Simulation summary

crystal & symmetry & method & remark & result \\
\hline
rhombohedral GeS & R3m, rhombohedral & DFT (PBEsol) & - & volume of the unit cell (hexagonal axes, Z = 3) 116.0 Å³ \\
Ag2GaAlO4 & I-4 & DFT (PBEsol) & - & volume of the unit cell 207.3 Å³; number of formula units Z 2 \\
orthorhombic Au$_{5}$Al & Cmmm, orthorhombic & MACE-MPA-0 (machine-learned potential) & - & volume of the unit cell (12 atoms) 210.5 Å³ \\
orthorhombic Ti$_{3}$TaNb$_{2}$GeSi$_{2}$ & Amm2, orthorhombic & HISS+SOC & - & volume of the unit cell (18 atoms) 282.4 Å³ \\
trigonal TiSi$_{5}$C$_{6}$ & P3m1, trigonal & DFT (PBEsol) & - & volume of the unit cell 128.9 Å³; number of atoms in the cell 12 \\
trigonal IrNiCu$_{2}$ & P3m1, trigonal & DFT (PBE) & - & volume of the unit cell (4 atoms) 50.70 Å³ \\
monoclinic LaScBr$_{4}$Cl$_{2}$ & Pm, monoclinic & DFT (r2SCAN) & - & volume of the unit cell 254.8 Å³; number of atoms in the cell 8 \\
orthorhombic TlCuZrSe$_{2}$S & Cmcm, orthorhombic & DFT (r2SCAN) & - & volume of the unit cell (Z = 4) 552.7 Å³ \\
orthorhombic PbCd$_{3}$Se$_{3}$Te & Pmm2, orthorhombic & MACE-MPA-0+D3(BJ) (machine-learned potential) & - & volume of the unit cell 264.9 Å³; number of atoms in the cell 8 \\
orthorhombic InGaS$_{2}$ & Pmn2$_{1}$, orthorhombic & PET-OMAD-S (machine-learned potential) & - & volume of the unit cell 171.6 Å³; number of formula units Z 2 \\
cubic Pt & Fm$\bar{3}$m, cubic & CHGNet 0.3.0 (machine-learned potential) & - & volume of the unit cell (4 atoms) 62.88 Å³ \\
rhombohedral Ni$_{3}$SeO$_{6}$ & R3, rhombohedral & DFT (r2SCAN) & not the ground state & volume of the unit cell (hexagonal axes) 290.0 Å³; number of atoms in the cell 30; volume per atom 9.665 Å³ \\